DFT results

compound  space group  system  theory  remark  result
RbEr2Cu3Se5  Cmcm  -  r2SCAN+rVV10  -  density 6.82 g/cm3; energy above the lowest-energy combination of other phases 0 meV per atom
corundum-type Mg4Ta2O9  P-3c1  Mg on Ta's site  r2SCAN with HSE06 band edges  further charges may be stable  charge-state transition level (+1/+2) referenced to the VBM 0.69 eV; charge-state transition level (+1/+2) under the CBM 5.26 eV; charge-state transition level (0/+1) referenced to the VBM 0.99 eV; charge-state transition level (0/+1) under the CBM 4.96 eV; charge-state transition level (-3/-2) referenced to the VBM 3.08 eV; charge-state transition level (-3/-2) under the CBM 2.87 eV